Computed values

compound  space group  theory  result
SnSi5C6  P-4m2  DFT-PBEsol  volume of the unit cell (12 atoms) 133.8 Å³
TbFe4Sb12  Im-3, cubic  DFT-PBE  conventional cell volume (Z = 2) 770.4 Å³